Computed values

Task: estimate the DFT (r2SCAN) result for GdPt2Cd5 [Pmmn].
Answer: volume of the unit cell (16 atoms) 342.4 Å³ and volume per atom 21.40 Å³

Q: What does r2SCAN+D3(BJ) give for Cd2AsPSe6 [#146]?
A: The volume of the unit cell (hexagonal axes) is 758.4 Å³ and the number of formula units Z is 3.